Fe1 Ir1 Si2 Y2 (P-4m2) | r²SCAN with spin–orbit coupling | magnetocrystalline anisotropy energy 0.11 meV per magnetic atom
Mg3 Mn1 Ni8 (R3m) | r²SCAN with spin–orbit coupling | magnetocrystalline anisotropy energy -0.0057 meV per magnetic atom | magnetic polarization J (spin only) 0.58 T